DFT results

| formula | space group | case | theory | remark | result |
|---|---|---|---|---|---|
| intermetallic Zr₁₀In₃Bi₃ | P6̄2m, hexagonal | neutral Zr_Bi defect, 32-atom host supercell, chemical potentials taken from the elemental phases | DFT-r2SCAN | - | energy of formation 1.67 eV |
| AgCd₂GaS₄(100) (Pmn2₁)/aluminum arsenide (110) (F4̄3m) stack | - | - | r2SCAN+rVV10 with HSE06 band edges | - | valence-band offset (AgCd₂GaS₄ minus AlAs) -0.651 eV; conduction-band offset (AgCd₂GaS₄ minus AlAs) -0.405 eV |
| dolomite CaMg(CO₃)₂ | R3̄, rhombohedral | for T = 600 K | DFT-r2SCAN | - | heat-carrier mean free path (median) 7.6 nm; median speed of heat-carrying phonons 3.8 km/s; median heat-carrier lifetime 1.7 ps |
| intermetallic Hf₄W | I4/m, tetragonal | - | rev-vdW-DF2 | - | density of states within about 0.2 eV of the Fermi energy 1.235 states/eV per atom |
| Na₂LaPuO₆ (sodium lanthanum plutonium oxide) | P2₁/c, monoclinic | - | r2SCAN+U | - | principal EFG component V_zz at the Na site -0.79 ×10²¹ V/m²; quadrupole asymmetry parameter for sodium 0.34; absolute value of eQV_zz/h at the sodium nucleus 1.99 MHz; frequency of the uppermost Na NQR line 1.01 MHz; principal EFG component V_zz at the La site -8.90 ×10²¹ V/m²; quadrupole asymmetry parameter for lanthanum 0.87 |
| Li₅NbO₅ (lithium niobium oxide) | C2/c, monoclinic | for T = 300 K | DFT-r2SCAN | - | cubic anharmonic force as a percentage of the harmonic force at classical thermal displacements 18; four-phonon percentage of the total scattering rate of heat-carrying phonons 9; 100 × κ_C/(κ_P + κ_C) 20 |
| Pb(001) on Li-ended LiAlO2(101) (γ-LiAlO2 structure) | - | - | r2SCAN+rVV10 | this method failed a lab check: a work of adhesion's change between two substrates | W_sep 0.32 J/m^2; adhesion energy W_ad (capped at twice the metal's surface energy) 0.32 J/m^2; equilibrium wetting angle θ_eq 108 deg |
| LiHg2InS4 | I-4 | (103) surface | r2SCAN+rVV10 | - | surface energy 0.55 J/m^2 |
| intermetallic TaRhNiZn | I4̄m2, tetragonal | - | HISS | doubtful: the average over energy may be far from the value at the Fermi level itself, and can even change the other way | density of states within about 0.4 eV of the Fermi energy 0.209 states/eV per atom |
| intermetallic BaSr₂Ir | Cm, monoclinic | - | r2SCAN+rVV10 | - | calculated band-gap energy 0.00 eV |
| Zr₃GaN₂ (zirconium gallium nitride) | P6₃/mmc, hexagonal | Pb_Ga defect, 1-in-6 replacement | r2SCAN+SOC | doubtful: it includes the strain energy of another functional's geometry | substitution energy E_sub 0.49 eV |
| CaCuN (calcium copper nitride) | P4₂/mmc, tetragonal | - | DFT-r2SCAN | - | electronic part of the relative permittivity (ε_el) 10.5; ionic dielectric constant 6.32; optical refractive index 3.23; birefringence magnitude 0.715; sub-bandgap reflectance 0.278; high-frequency polarizability α_∞ 8.23 Å³ per formula unit |
| Si–B–O–N glass (38.4 at.% Si, 4.3 at.% B, 5.7 at.% O and 51.6 at.% N) | - | - | r2SCAN+rVV10 | a learned potential made the glass | v_L 9.74 km/s; shear-wave velocity V_S 5.64 km/s |
| ZnSiN₂ | Pmc2₁, orthorhombic | - | DFT-r2SCAN | - | electronic contribution to the dielectric constant from r2SCAN 4.82 |
| Hf3O3N2 | Cm | N vacancy, site 2a at 0.82 0 0.06 | r2SCAN with HSE06 band edges | further charges may be stable | emission bandwidth at 300 K for hole capture by a center of charge +1 0.52 eV |
| Hf₃MoS₅Te₃ | P3m1, trigonal | - | optB88-vdW | - | formation energy per atom -1.22 eV/atom |
| Sr₂CaO₃ (strontium calcium oxide) | P3̄m1, trigonal | Fe_Ca defect | DFT-HSE06 | - | ε(+2/+1) − E_v 0.29 eV; E_c − ε(+2/+1) 4.58 eV; ε(+1/0) − E_v 2.26 eV; E_c − ε(+1/0) 2.61 eV; ε(0/−1) − E_v 4.50 eV; E_c − ε(0/−1) 0.37 eV |
| Nb2Te | P4/nmm | - | r2SCAN+rVV10 | metallic, and in good metals electrons carry most of the heat | Wiedemann–Franz estimate of the electron thermal conductivity in r2SCAN at 300 K 4.1 W/(m K); B/G 2.02; longitudinal acoustic velocity 3.88 km/s; speed of sound (transverse waves) 2.12 km/s; v_m 2.36 km/s; Debye temperature (Θ_D) 252 K; lower limit of lattice thermal conductivity 0.58 W/(m K) |
| CrSiTe₃ | R3̄, rhombohedral | - | r2SCAN+rVV10 | - | minimum Si–Si interatomic distance 2.27 Å; Si–Te nearest-neighbor distance 2.52 Å; Cr–Te nearest-neighbor distance 2.78 Å |
| amorphous Co65Hf18Nb10Ta7 | - | - | DFT-r2SCAN | a learned potential made the glass | harmonic heat capacity at 100 K 0.171 J/g·K; harmonic heat capacity at 150 K 0.215 J/g·K; harmonic heat capacity at 200 K 0.236 J/g·K; harmonic heat capacity at 250 K 0.248 J/g·K; harmonic heat capacity at 300 K 0.254 J/g·K; harmonic heat capacity at 400 K 0.261 J/g·K |
| HgₓMn₁₋ₓSe (x = 0.5) | F4̄3m, cubic | substitutionally disordered alloy | DFT-HSE06 | - | calculated band-gap energy 1.31 eV |
| MgHg₃Zn₂Te₆ (magnesium mercury zinc telluride) | P3m1, trigonal | Ga_Hg defect (site 1 of 3), 1-in-9 replacement | r2SCAN+D3(BJ) | doubtful | substitution energy E_sub 0.20 eV |
| intermetallic FeCoPt₂ | P4/mmm, tetragonal | - | r2SCAN + spin-orbit coupling | - | orbital moment per Co atom (M ∥ c) 0.081 μ_B |
| intermetallic BaAgAu₂In | I4̄m2, tetragonal | - | DFT-r2SCAN | - | resistivity–mean free path product along the worst axis 22.1 ×10⁻¹⁶ Ω m² |